Q: What does r²SCAN give for Rb₃AgO (P6₃/mmc)?
A: The total magnetic moment is 0.00 μB per formula unit.

Task: estimate the r²SCAN result for SrCrHO₂ (Pmma).
Answer: net magnetic moment 0.00 μB per formula unit

Task: estimate the r2SCAN+U result for chromium(III) oxide (Cr₂O₃) (P6₃22).
Answer: total magnetic moment per formula unit 0.00 μB

Task: estimate the PBEsol result for MnPb (P2₁3) (remark: another spin order may be lower).
Answer: net moment 3.08 μB/formula unit

Q: What does r²SCAN give for Cs₃Sc(BO₃)₂ (P2₁)?
A: The net magnetic moment per f.u. is 0.00 μ_B.

Q: What does MVS give for HfCuF₆ (R-3) (remark: another spin order may be lower)?
A: The net magnetic moment is 1.00 μB per formula unit.

Q: What does r2SCAN+rVV10 give for SbO2(OH)·H2O (Pc)?
A: The magnetic moment is 0.00 μB per formula unit.

Q: What does r²SCAN give for Mg₈Au₆Al (R-3)?
A: The magnetic moment is 0.00 μB/formula unit.

Q: What does MS-PBEl give for AlCoIrNi (Pmmm) (remark: another spin order may be lower)?
A: The total magnetic moment is 1.9 μB per formula unit.

Task: estimate the r²SCAN result for potassium iodate (KIO₃) (R3c).
Answer: magnetic moment per formula unit 0.00 μB

Task: estimate the r²SCAN result for ThIn₃ (I4/mmm).
Answer: total spin moment per formula unit 0.00 μB

Task: estimate the PBEsol result for MgLa2FeSe6 (R-3) (remark: another spin order may be lower).
Answer: total magnetic moment 1.45 μB per formula unit